{"formula": "CuScSnSe3", "sg": "No. 11", "xc": "r2SCAN meta-GGA", "number of electrons in occupied 4p states per Se atom": 4.7, "selenium 4p band centre (filled states only, valence band top at zero) [eV]": -3.13}
{"formula": "MgRh2In", "sg": "No. 123", "xc": "r2SCAN meta-GGA", "absorptive part of the interband relative permittivity at 0.5 eV": 21, "absorptive part of the interband relative permittivity at 0.75 eV": 18, "absorptive part of the interband relative permittivity at 1 eV": 18, "absorptive part of the interband relative permittivity at 1.25 eV": 19, "absorptive part of the interband relative permittivity at 1.5 eV": 20, "absorptive part of the interband relative permittivity at 2 eV": 18}
{"formula": "C12H12CoS", "sg": "No. 5", "xc": "r²SCAN+rVV10", "B/G": 3.56, "longitudinal wave velocity [km s⁻¹]": 3.21, "shear-wave speed c_s [km s⁻¹]": 1.45, "mean acoustic wave velocity [km s⁻¹]": 1.63, "T_Debye [K]": 229, "κ_min [W/m·K]": 0.75}
{"formula": "ZrCo4Ge6", "sg": "No. 121", "xc": "r2SCAN meta-GGA", "avg. Bader charge (Zr) [e]": 1.66, "avg. Bader charge (Co) [e]": -0.38, "avg. Bader charge (Ge) [e]": -0.03}
{"formula": "K2Na2Gd4Nb2O13", "sg": "No. 15", "xc": "r2SCAN meta-GGA", "remark": "the magnetic order is undecided", "largest atom-resolved magnetic moment [μ_B]": 6.87, "magnetization [T]": 0.00, "ferromagnetic stabilization energy relative to the lowest competing magnetic order [meV per magnetic atom]": -2}
{"formula": "SrPd2In", "sg": "No. 194", "case": "+1% [11-20] uniaxial strain", "xc": "HSEsol", "volume [Å³ per atom]": 23}
{"formula": "HfZrCTe", "sg": "No. 186", "xc": "optB88-vdW", "mean density of states in a window of roughly ±0.4 eV centred on E_F [states/eV per atom]": 0.269}
{"formula": "La5IrS4", "sg": "I4/mmm", "xc": "r²SCAN+rVV10", "volume [Å³ per atom]": 26}
{"formula": "Ba2LuRuO6", "sg": "Fm-3m", "xc": "r2SCAN meta-GGA", "modulus of the lutetium nuclear quadrupole coupling e²Qq/h [MHz]": 4.01, "highest nuclear quadrupole resonance frequency of lutetium [MHz]": 0.860, "electric field gradient (EFG) V_zz at ruthenium nuclei [×10²¹ V/m²]": 0.006, "η_Q(Ru)": 0.00, "modulus of the ruthenium nuclear quadrupole coupling e²Qq/h [MHz]": 0.063, "highest nuclear quadrupole resonance frequency of ruthenium [MHz]": 0.019}
{"formula": "Rb3Tl3CoF8", "sg": "No. 166", "xc": "r²SCAN+U", "magnetization [T]": 0.11}
{"formula": "C2H12O4S", "sg": "P21/c", "xc": "r²SCAN+rVV10", "bulk modulus [GPa]": 12}
{"formula": "BaTiO3", "sg": "C2/c", "xc": "r2SCAN meta-GGA", "E_f [eV atom⁻¹]": -3.3, "experiment": "BaTiO3 (α): formation enthalpy = -3.424 eV/atom (298 K)"}
{"formula": "Ta8Ru3In", "sg": "P4/mmm", "xc": "r²SCAN+SOC", "mean density of states in a window of roughly ±0.4 eV centred on E_F [states/eV per atom]": 0.814}
{"formula": "La3Ru4Ge4", "sg": "No. 217", "xc": "r2SCAN meta-GGA", "distance between the nearest ruthenium and germanium atoms [Å]": 2.41, "distance between the nearest lanthanum and germanium atoms [Å]": 3.14}
{"formula": "parkerite-type Ni3Bi2S2", "xc": "r2SCAN meta-GGA", "nickel 3d density of states at the Fermi energy per eV per nickel atom": 0.27, "bismuth 6s density of states at the Fermi energy per eV per bismuth atom": 0.012, "bismuth 6p density of states at the Fermi energy per eV per bismuth atom": 0.37, "sulfur 3p density of states at the Fermi energy per eV per sulfur atom": 0.16}
{"formula": "CsNiPdF5", "sg": "No. 74", "xc": "r²SCAN+U", "11 component of the elastic stiffness tensor in Voigt notation [GPa]": 45.7, "12 component of the elastic stiffness tensor in Voigt notation [GPa]": 42.2, "13 component of the elastic stiffness tensor in Voigt notation [GPa]": 27.1, "22 component of the elastic stiffness tensor in Voigt notation [GPa]": 129, "23 component of the elastic stiffness tensor in Voigt notation [GPa]": 49.7, "33 component of the elastic stiffness tensor in Voigt notation [GPa]": 95.2}